Q: What does r²SCAN+U+rVV10 give for C10H16CoO10 in #2?
A: The constant-volume heat capacity (Cv, 50 K) is 67 J/(mol K), the constant-volume heat capacity (Cv, 100 K) is 155 J/(mol K), the constant-volume heat capacity (Cv, 200 K) is 285 J/(mol K), the constant-volume heat capacity (Cv, 298 K) is 385 J/(mol K), the constant-volume heat capacity (Cv, 600 K) is 592 J/(mol K) and the constant-volume heat capacity (Cv, 1000 K) is 725 J/(mol K).